With DFT-r2SCAN, we obtain for InPd12Cr3 [P4/mmm] an electron occupation of the 5p subshell per indium atom of 1.9 and an occupied In 5p band centre relative to E_F of -3.77 eV.

With DFT-r2SCAN, we obtain for ZnGaSn2 [P4/mmm] an electron occupation of the 3d subshell per zinc atom of 10, an occupied Zn 3d band centre relative to E_F of -7.51 eV, an electron occupation of the 4s subshell per gallium atom of 1.5, an occupied Ga 4s band centre relative to E_F of -5.25 eV, an electron occupation of the 4p subshell per gallium atom of 1.9 and an occupied Ga 4p band centre relative to E_F of -4.36 eV.

Calculations on C16H11OCl [P1] with r²SCAN+rVV10 yield an electron occupation of the 3p subshell per chlorine atom of 5.1 and a chlorine 3p band centre (filled states only, valence band top at zero) of -3.55 eV.

With DFT-r2SCAN, we obtain for AuRaF6 [P-1] an electron occupation of the 5d subshell per gold atom of 8.3, a gold 5d band centre (filled states only, valence band top at zero) of -4.80 eV, an electron occupation of the 2p subshell per fluorine atom of 5.6 and a fluorine 2p band centre (filled states only, valence band top at zero) of -3.24 eV.

Calculations on Ga3Mg4 [P63/m] with DFT-r2SCAN yield an electron occupation of the 4s subshell per gallium atom of 1.5, an occupied Ga 4s band centre relative to E_F of -5.86 eV, an electron occupation of the 4p subshell per gallium atom of 2.8 and an occupied Ga 4p band centre relative to E_F of -3.18 eV.

Calculations on Rb2Cr3MoF12 [C2/m] with r²SCAN+U yield an electron occupation of the 4p subshell per rubidium atom of 6.0, an occupied Rb 4p band centre relative to E_F of -12.66 eV, an electron occupation of the 3d subshell per chromium atom of 4.1, an occupied Cr 3d band centre relative to E_F of -3.70 eV, an electron occupation of the 4d subshell per molybdenum atom of 3.8 and an occupied Mo 4d band centre relative to E_F of -5.13 eV.

Calculations on Ba5Si2N6 [P212121] with DFT-r2SCAN yield an electron occupation of the 5p subshell per barium atom of 5.9, a barium 5p band centre (filled states only, valence band top at zero) of -12.36 eV, an electron occupation of the 3p subshell per silicon atom of 1.2, a silicon 3p band centre (filled states only, valence band top at zero) of -3.52 eV, an electron occupation of the 2p subshell per nitrogen atom of 4.6 and a nitrogen 2p band centre (filled states only, valence band top at zero) of -1.71 eV.

Calculations on ZnZr6Mg [Pm-3] with DFT-r2SCAN yield an electron occupation of the 4d subshell per zirconium atom of 3.3, an occupied Zr 4d band centre relative to E_F of -1.14 eV, an electron occupation of the 3d subshell per zinc atom of 9.9 and an occupied Zn 3d band centre relative to E_F of -6.79 eV.

With DFT-r2SCAN, we obtain for Zn3Au2NiZr3 [P-62m] an electron occupation of the 4d subshell per zirconium atom of 3.3, an occupied Zr 4d band centre relative to E_F of -2.23 eV, an electron occupation of the 3d subshell per nickel atom of 8.9, an occupied Ni 3d band centre relative to E_F of -1.92 eV, an electron occupation of the 5d subshell per gold atom of 9.5 and an occupied Au 5d band centre relative to E_F of -5.67 eV.

Calculations on FeCsO2 [Pbca] with r²SCAN+U yield an electron occupation of the 5p subshell per cesium atom of 5.9, a cesium 5p band centre (filled states only, valence band top at zero) of -7.55 eV, an electron occupation of the 3d subshell per iron atom of 5.8, an iron 3d band centre (filled states only, valence band top at zero) of -4.38 eV, an electron occupation of the 2p subshell per oxygen atom of 5.2 and an oxygen 2p band centre (filled states only, valence band top at zero) of -1.84 eV.

Calculations on AuNi4La2Ge3 [P-4m2] with DFT-r2SCAN yield an electron occupation of the 5d subshell per lanthanum atom of 2.2, an occupied La 5d band centre relative to E_F of -2.81 eV, an electron occupation of the 4f subshell per lanthanum atom of 0.2, an occupied La 4f band centre relative to E_F of -1.92 eV, an electron occupation of the 3d subshell per nickel atom of 8.9 and an occupied Ni 3d band centre relative to E_F of -1.79 eV.

Calculations on GaScRb2I6 [R-3] with r²SCAN+rVV10 yield an electron occupation of the 5p subshell per iodine atom of 5.4 and an iodine 5p band centre (filled states only, valence band top at zero) of -1.81 eV.